Q: What does r²SCAN+rVV10 shifted to the HSE06 gap give for C6H20N6O8Pt (space group P-1)?
A: The photon energy at which the direct absorption coefficient reaches 1 μm⁻¹ is 5.03 eV, the computed energy difference ΔE (absorption onset minus band gap) is 0.25 eV, the photon energy at which the direct absorption coefficient reaches 10 μm⁻¹ is 5.44 eV, the coefficient of direct absorption for 589 nm light is 0.00 per μm and the limiting efficiency of a 0.5-micrometre-thick solar cell based on the direct absorption spectrum is 0.0 %.

Q: What does r2SCAN give for AlNbO4 (space group I-4m2, #119)?
A: The mh* (harmonic average over directions) is 2.852 m_e.

Task: estimate the r²SCAN+rVV10 with HSE06 band edges result for selenium-site fluorine in La3CuSnSe7 (space group P63, #173) (crystallographic site 6c, frac. coords. [0.1, 0.25, 0.47]).
Answer: (−1/+1) level relative to the valence band maximum 1.76 eV and (−1/+1) level's depth below the conduction band minimum 0.42 eV

Q: What does r2SCAN give for Y2IrO6 (space group P42/mnm, #136)?
A: The electron effective mass in the ab plane is 3.1 m_e and the electron effective mass along the c axis is 2.1 m_e.